Computed values

Crystal	Symmetry	Method	Remark	Result
Cu5Al25TeS39	P1	r2SCAN+rVV10	-	total spin moment 0.00 μB per formula unit
Mn3Al2Ge3O12 garnet	-	r2SCAN+U	the magnetic order is undecided	M_tot 0.00 μB per formula unit
Tl2ReBr6	Fm-3m	r2SCAN+rVV10	-	magnetic moment 0.00 μB per formula unit
La5YSc4Al5SiO23N	P1	HSE06	-	magnetic moment per formula unit 0.00 μB
CuFeCl4	C2/c	r2SCAN+U	-	magnetic moment per formula unit 5.00 μB
ScRh3Sn2	P-3m1	r2SCAN	-	net magnetic moment 0.00 μB/formula unit
Li2CoC2O6	Fdd2	PBE+U	-	net moment per formula unit 0.00 μB
Hf3VTe8	R-3m	r2SCAN+D3(BJ)	doubtful	magnetic moment per formula unit 1.65 μB
CrPSe3	C2/m	r2SCAN+rVV10	the magnetic order is undecided	net magnetic moment 3.0 μB/formula unit
Sc4Zn	C2/m	r2SCAN	-	magnetic moment per formula unit 0.00 μB
Co3PtO6	P2/m	r2SCAN	-	total magnetic moment 1.0 μB per formula unit
EuNiIn2	Cmcm	r2SCAN	-	magnetic moment 7.1 μB/formula unit
HfFeRh2	Fm-3m	r2SCAN	the magnetic order is undecided	total magnetic moment 4.0 μB per formula unit
Cs2HgSe	Fm-3m	r2SCAN+rVV10	-	total magnetic moment 0.00 μB per formula unit
Li5CaYbBi3	I4mm	r2SCAN+rVV10	-	net magnetic moment 0.00 μB per formula unit
EuCuP	I41md	r2SCAN	-	net moment per formula unit 7.00 μB